First-principles data

With r²SCAN, we obtain for the (0001) surface of MnSe (space group P63mc) (remark: may be polar) an E_surf of 0.72 J/m^2.

Calculations on double perovskite CrO6Sr2Ta(111) surface (top layer a half-occupied layer of Cr, then SrO3) with r²SCAN+U yield an E_surf of 1.86 J/m^2.

Calculations on Ga3Hf3Nb2(0001) surface (space group P6_3/mcm, No. 193) (top layer a half-occupied layer of Nb, then Hf3Ga3) with r²SCAN yield an E_surf of 2.28 J/m^2.

With HSEsol, we obtain for the (11-20) surface of Ba3Sr (space group P-6m2) (6.4 Å film) (remark: doubtful: it includes the strain energy of another functional's geometry) an E_surf of 0.36 J/m^2.

Calculations on K6O5Pb2(101) surface (space group P-1, No. 2) (top layer KPbO, then O) with r²SCAN yield an E_surf of 0.33 J/m^2.

Calculations on B2BaIr2(101) surface (space group I4/mmm, No. 139) (slab thickness = 7.4 Å) with PET-OMat-S (machine-learned potential) yield an E_surf of 1.28 J/m^2.

Calculations on Bi3Sr2(210) surface (space group Pnna, No. 52) with r²SCAN yield an E_surf of 0.44 J/m^2.

With r²SCAN, we obtain for the (10-1) surface of Mg11InSe8S4 (space group P1) an E_surf of 0.63 J/m^2.

Calculations on O5SrTi2(001) surface (space group Pnma, No. 62) with r²SCAN yield an E_surf of 0.92 J/m^2.

Calculations on the (111) surface of TaH (space group Cccm) (ending in H over 2 Ta) with r²SCAN yield an E_surf of 1.62 J/m^2.

With r²SCAN+rVV10, we obtain for Cl5K2ORe(100) surface (space group Pnma, No. 62) (top layer a half-occupied layer of O2Cl2, then Re, 2 Cl, 2 K, Cl, 2 Cl, Cl, 2 K, 2 Cl, Re and O2Cl2) an E_surf of 0.21 J/m^2.

With r²SCAN, we obtain for the (112) surface of MnFeCo6 (space group P4/mmm) an E_surf of 2.32 J/m^2.

With r²SCAN, we obtain for Cd2MgO3(110) surface (space group Cmc2_1, No. 36) an E_surf of 1.12 J/m^2.

With r²SCAN, we obtain for MnOs(101) surface (space group Pmma, No. 51) an E_surf of 2.76 J/m^2.

With PBEsol, we obtain for AuCuS3Se(001) surface (space group P2_1/m, No. 11) (slab thickness = 22.9 Å) an E_surf of 0.32 J/m^2.

With r²SCAN, we obtain for Al2BeS4(211) surface (space group I-4, No. 82) an E_surf of 0.79 J/m^2.

Calculations on CoNiPtSi3(11-20) surface (space group R3m, No. 160) (slab thickness = 5.6 Å) with r²SCAN+rVV10 (remark: doubtful: the cells may differ in a second way, such as a distortion that only some of them made, so their differences needn't come from the stated change) yield an E_surf of 1.96 J/m^2.

With r²SCAN, we obtain for CdNi(101) surface (space group P4/mmm, No. 123) (nonmagnetic calculation) an E_surf of 1.19 J/m^2.

With r²SCAN, we obtain for HfIr6Y5(132) surface (space group Cmmm, No. 65) an E_surf of 1.49 J/m^2.

With r²SCAN, we obtain for C14 Laves phase ErOs2(10-11) surface (top layer a half-occupied layer of Os, then ErOs) an E_surf of 2.39 J/m^2.

With r²SCAN, we obtain for CdInSbTe(10-14) surface (space group R3m, No. 160) an E_surf of 0.46 J/m^2.

With r²SCAN, we obtain for the (010) surface of CoAl3 (space group Pnma) (ending in Al over CoAl) an E_surf of 1.73 J/m^2.

With HSE12s, we obtain for C4HfW2Zr(010) surface (space group C2/m, No. 12) (slab thickness = 6.3 Å) (remark: doubtful: it includes the strain energy of another functional's geometry) an E_surf of 3.20 J/m^2.

With LDA, we obtain for AgAl3Ni2(11-20) surface (space group P3m1, No. 156) (slab thickness = 5.6 Å) (remark: doubtful: it includes the strain energy of another functional's geometry) an E_surf of 1.63 J/m^2.